Formula	Symmetry	System	Functional	Remark	Result
Co2Zr2Sc	P4/mbm, #127	-	r2SCAN	-	reflectance at 450 nm 56 %; reflectance at 550 nm 55 %; reflectance at 633 nm 57 %; reflectance at 650 nm 58 %
FePbAgF6	P4_2nm, #102	-	r2SCAN+U	-	Fe-projected spin moment magnitude from a calculation with spin-orbit coupling 4.08 μ_B
AlFeLa2Se6	Fm-3m, #225	-	PBEsol	-	ρ_calc 6.222 g/cm^3; average nearest-neighbor distance 2.582 Å; unit cell dimension a 9.622 Å; average distance from the Se site to its 2 nearest neighbors 2.405 Å
MnYTe3	P2_1/m, #11	-	r2SCAN+rVV10	-	Te a-axis RMS displacement at 298 K 0.113 Å; √⟨u_b²⟩ of Te at 298 K 0.102 Å; u_rms of Te along c at 298 K 0.100 Å
Pt4Zr2HfSb4	I-42m, #121	at 600 K	r2SCAN	-	phonon thermal conductivity in the a direction inside one 100 nm grain 2.6 W/m·K; b-axis lattice thermal conductivity of a single 100 nm grain 2.6 W/m·K; κL along c in a single 100 nm grain 2.4 W/m·K
Pna2_1 cadmium diphosphide (100) covered by Fm-3m titanium nitride (100)	-	-	r2SCAN+rVV10 with HSE06 band edges	this method failed a lab check: a barrier's change between two metals on one substrate	n-type SBH 0.660 eV; p-type SBH 1.46 eV
PtRh2Ni	I-4m2, #119	-	r2SCAN	metallic, and in good metals electrons carry most of the heat	B/G 2.10; longitudinal elastic wave velocity (vl) 5.39 km/s; transverse acoustic velocity 2.91 km/s; average speed of sound 3.25 km/s; characteristic Debye temperature Θ 406 K; κL,min 1.1 W/m·K
GaP0.5Sb0.5/Al0.4375Ga0.5625As0.625Sb0.375 on In0.3125Ga0.6875As(001)	-	-	HSE06 + spin-orbit coupling	-	band offset CBM(second layer) − CBM(first layer) 0.0593 eV; band offset VBM(first layer) − VBM(second layer) 0.0597 eV; calculated band gap Eg of the first layer 1.28 eV; calculated band gap Eg of the second layer 1.40 eV
IrTeI	P2_1/m, #11	-	r2SCAN+rVV10	-	calculated band-gap energy 0.84 eV
C38H30S2	P-1	-	HSE06	-	calculated band-gap energy 1.55 eV
Sn2BeMgP4	I-4, #82	hole-type charge carriers	r2SCAN + spin-orbit coupling	-	maximum power factor per unit relaxation time (PF/τ) for Seebeck magnitudes ≥ 100 μV/K at 300 K 14 ×10¹⁰ W/(m K² s)
CsPbH3F6	R-3, #148	-	r2SCAN shifted to the HSE06 gap + spin-orbit coupling	-	refractive index for 589 nm light polarised normal to the c axis 1.55; n (E ∥ c, λ = 589 nm) 1.54
TiSr2GeO6	Fm-3m, #225	-	r2SCAN	-	slope of Eg versus pressure 19.6 meV/GPa; calculated derivative of the band gap with respect to ln V -3.80 eV; calculated slope of the minimum direct gap vs. ln(V/V0) -3.80 eV; hydrostatic bulk modulus 194 GPa
MnCa5Cl12	C2/m, #12	-	r2SCAN+U+rVV10	-	300 K effective density of valence-band states NV 2.2e+21 per cm³; splitting between the top valence band and the next same-spin band 0.00 eV; depth of the opposite-spin valence-band top below the VBM 0.59 eV
Al4AuRu3	Pmmm, #47	-	r2SCAN	-	modulus of rigidity (G) 119 GPa; Young's modulus 298 GPa; Poisson's ratio 0.26; ρ_calc 9.19 g/cm^3; hydrostatic bulk modulus 203 GPa; Ranganathan–Ostoja-Starzewski anisotropy index 0.02
Sc2RhIrGa4	Amm2	-	r2SCAN	-	ħω_p 4.78 eV; RMS Fermi velocity 5.17 ×10⁵ m/s; ρ0 × λ 11.7 ×10⁻¹⁶ Ω m²; lowest plasma frequency ωp 4.34 eV; ħω_p (max) 5.39 eV; product of bulk resistivity and mean free path (ρ0λ) along the optimal axis 9.52 ×10⁻¹⁶ Ω m²